orthorhombic AlGa2InO6 (Pna21, orthorhombic) by r2SCAN => ρ_calc 5.80 g cm⁻³, decomposition energy ΔEd (compound minus competing phases) 32 meV per atom, E_coh 5.17 eV/atom
orthorhombic Al3Ni5 (Cmmm, orthorhombic) by r2SCAN => Drude plasma energy 4.1 eV, ⟨v_F²⟩^(1/2) 0.40 ×10⁶ m/s, logarithmic moment ωln of the Eliashberg function 21 meV, α²F(ω)/ω-weighted RMS phonon energy 25 meV, λ⟨ω²⟩ 120 meV², phonon energy at 50% of the integrated e-ph coupling strength λ 22 meV
Zn2TaN3 (Cmc21), holes by r2SCAN + spin-orbit coupling => Seebeck coefficient at 600 K and a carrier concentration of 1e+18 cm⁻³ 714 μV K⁻¹, Seebeck coefficient at 600 K and a carrier concentration of 1e+19 cm⁻³ 516 μV K⁻¹, Seebeck coefficient at 600 K and a carrier concentration of 1e+20 cm⁻³ 320 μV K⁻¹, Seebeck coefficient at 600 K and a carrier concentration of 1e+21 cm⁻³ 139 μV K⁻¹
Ruddlesden–Popper Ti2Nd2O5S2, oxygen on the sulfur site (O_{S}) by r2SCAN with HSE06 band edges (remark: 4f levels left out) => (+/0) defect level above the top of the valence band 0.01 eV, (+/0) defect level below the bottom of the conduction band 2.01 eV
La2Pd4Sn3Bi (P-4m2) by r2SCAN => ρ_calc 9.01 g cm⁻³
Mg9Cu2Al3Si7 (P-6) by r2SCAN => perceptual lightness L* 78, CIELAB a* (+ red, − green) 1, yellowness (b*) -6, C*ab 6
tetragonal PtBaCl4 (I-4m2, tetragonal) by r2SCAN+rVV10 => computed band gap 2.22 eV
orthorhombic GaYLaSi (Amm2, orthorhombic) by r2SCAN => net spin moment 0.15 μ_B/atom